PET-OMat-S (machine-learned potential) predicts that Ta3W4 in I4/mmm has an energy of formation of -0.10 eV/atom.